The point defect Lu_Ba in double perovskite Ba2CdReO6 (1-in-8 replacement) was studied in hybrid DFT (HSE06), where its total spin moment ms of the cell equals 5 μ_B and its highest spin magnetic moment among all atomic sites equals 0.998 μ_B. orthorhombic Al1 Fe2 V1 in #65 was studied in DFT (PBEsol) (remark: doubtful: the average over energy may be far from the value at the Fermi level itself, and can even change the other way), where its density of states within about 0.4 eV of the Fermi energy equals 0.663 states/eV per atom. Within PBEsol+SOC, cubic Fe15 Mn1 in #221 is found to have a total magnetic moment per atom of 2.21 μ_B/atom. Within r²SCAN+rVV10, corrected for spin-orbit coupling, half-Heusler TiPtSn is found to have an E_form of -0.93 eV/atom.